LaBi3Te6 [P2_1/m] by r²SCAN+rVV10 => volume of the conventional unit cell (20 atoms) 712.4 Å³
Sn2SeI2 [R-3m] by r²SCAN+rVV10 => volume of the conventional unit cell (hexagonal axes) 519.6 Å³, number of atoms in the cell 15
BaNbPO2 [P4/mmm] by MACE-MPA-0 (machine-learned potential) => volume of the conventional unit cell (5 atoms) 88.14 Å³
Ti2Rh [I4/mmm] by r2SCAN => volume of the conventional unit cell 91.26 Å³, number of atoms in the cell 6, volume per atom 15.21 Å³
cubic perovskite BaTiO3 by PBEsol => volume of the conventional unit cell 62.97 Å³, number of atoms in the cell 5
Ca3Sb2S4Te2 [R-3m] by r²SCAN+D3(BJ) => volume of the conventional unit cell (hexagonal axes) 862.1 Å³, number of formula units Z 3, volume per atom 26.12 Å³
K2TlAsCl6 [R3] by MACE-MPA-0 (machine-learned potential) => volume of the conventional unit cell (hexagonal axes, Z = 3) 996.3 Å³
ScCuSnS3 [Cmc2_1] by r²SCAN+rVV10 => volume of the conventional unit cell (24 atoms) 477.7 Å³
rock-salt MgTe by r2SCAN => volume of the conventional unit cell 210.0 Å³, number of formula units Z 4
Ni6GaSn [P-6m2] by LDA => volume of the conventional unit cell (Z = 1) 91.12 Å³, volume per atom 11.39 Å³
Ir3S8 [R-3] by r2SCAN => volume of the conventional unit cell (hexagonal axes) 551.4 Å³, number of formula units Z 3, volume per atom 16.71 Å³
NaAlSn5 [P1] by r²SCAN+rVV10 => volume of the conventional unit cell 220.6 Å³, number of atoms in the cell 7
LiBa4HgTlF [P4/nmm] by r2SCAN => volume of the conventional unit cell 606.2 Å³, number of formula units Z 2
Rb2(NO3)Cl [R3m] by PBEsol => volume of the conventional unit cell (hexagonal axes) 502.1 Å³, number of atoms in the cell 21, volume per atom 23.91 Å³
rock-salt ZrC [Fm-3m] by rev-vdW-DF2 => volume of the conventional unit cell (8 atoms) 103.5 Å³, volume per atom 12.94 Å³
Ge2STe [P2_1/m] by PBEsol => volume of the conventional unit cell 181.2 Å³, number of formula units Z 2
MnBeZn4In12Sn6Sb24 [P1] by r²SCAN+rVV10 => volume of the conventional unit cell 1569 Å³, number of atoms in the cell 48, volume per atom 32.69 Å³
LiOsF6 [R-3] by HSE06 (remark: doubtful: two programs disagree under PBEsol) => volume of the conventional unit cell (hexagonal axes, 24 atoms) 328.5 Å³
Pb3Cd3SeS2Te3 [Cm] by RPBE => volume of the conventional unit cell (24 atoms) 710.9 Å³
Se [P-3m1] by r²SCAN+D3 => volume of the conventional unit cell 71.52 Å³, number of atoms in the cell 3
KAl3(SO4)2(OH)6 [R-3m] by r²SCAN+D3 => volume of the conventional unit cell (hexagonal axes, 78 atoms) 716.0 Å³
In2Ga4PAs5 [Pm] by SevenNet-l3i5 (machine-learned potential) => volume of the conventional unit cell (12 atoms) 301.4 Å³
Tl4Au4Se2TeS [Imm2] by HSE06 => volume of the conventional unit cell 745.8 Å³, number of formula units Z 2
RbSnF3 [R3c] by rev-vdW-DF2 => volume of the conventional unit cell (hexagonal axes, Z = 6) 628.2 Å³
Zr2AlC MAX phase by SevenNet-0 (machine-learned potential) => volume of the conventional unit cell (8 atoms) 140.7 Å³
KAlSe2 [I4/mcm] by HSE06 => volume of the conventional unit cell 424.3 Å³, number of formula units Z 4, volume per atom 26.52 Å³
Ba4Al6O12(O2) [R3m] by r2SCAN => volume of the conventional unit cell (hexagonal axes) 1238 Å³, number of atoms in the cell 72
Li4CuF5 [I4/mmm] by SevenNet-l3i5 (machine-learned potential) => volume of the conventional unit cell (Z = 2) 192.1 Å³
TlBS2 [R-3m] by r²SCAN+rVV10 => volume of the conventional unit cell (hexagonal axes, Z = 18) 1474 Å³
K2FeO2F4 [C2/m] by HSE06 (remark: doubtful: two programs disagree under PBEsol) => volume of the conventional unit cell (Z = 2) 261.0 Å³
USi2 [I41/amd] by PET-OMATPES (a learned potential that was trained on r²SCAN), at its own relaxed structure and not DFT's => volume of the conventional unit cell (12 atoms) 220.1 Å³
MoPdTe4 [Cm] by rev-vdW-DF2 => volume of the conventional unit cell 300.2 Å³, number of atoms in the cell 12